First-principles data

Crystal  Symmetry  Theory  Cell volume [Å³]  Number of atoms in the cell  Volume per atom [Å³]
Sc2InN3  Immm  PBEsol  139.3  12  11.61